Calculated properties

[r²SCAN] NiFeAs (space group Pm, no. 6) (remark: has imaginary modes; may be too low, without LO-TO splitting): maximum phonon frequency = 314 cm^-1